{"compound": "Al2SnO5", "space_group": "No. 63", "method": "HSE", "magnetic moment per formula unit [μB]": 0.00}
{"compound": "BaSrCaFeS6", "space_group": "No. 216", "method": "GGA-PBEsol", "remark": "another spin order may be lower", "magnetic moment per formula unit [μB]": 2.92}
{"compound": "SrRu3Ga2", "space_group": "No. 191", "method": "AM05", "magnetic moment per formula unit [μB]": 2.08}
{"compound": "Ti2NbVO8", "space_group": "No. 8", "method": "PBE+U", "remark": "another spin order may be lower", "magnetic moment per formula unit [μB]": 2.00}
{"compound": "PrPtSn", "space_group": "No. 189", "method": "r²SCAN", "remark": "4f moments left out", "magnetic moment per formula unit [μB]": 0.00}
{"compound": "CaTi2Cu3", "space_group": "No. 123", "method": "LDA+SOC", "remark": "another spin order may be lower", "magnetic moment per formula unit [μB]": 0.67}
{"compound": "VNiPt7Cu", "space_group": "Pm", "method": "r²SCAN", "magnetic moment per formula unit [μB]": 0.00}
{"compound": "Ti2PtAl3", "space_group": "No. 194", "method": "optB86b-vdW+SOC", "remark": "another spin order may be lower", "magnetic moment per formula unit [μB]": 0.81}
{"compound": "NiRh3", "space_group": "No. 59", "method": "r²SCAN", "magnetic moment per formula unit [μB]": 3.09}
{"compound": "Th2Ga", "space_group": "No. 140", "method": "r²SCAN", "magnetic moment per formula unit [μB]": 0.00}
{"compound": "HfNi12Ga3", "space_group": "P4/mmm", "method": "r²SCAN", "magnetic moment per formula unit [μB]": 2.60}
{"compound": "Ca2MnO3", "space_group": "Fddd", "method": "r²SCAN", "magnetic moment per formula unit [μB]": 0.00}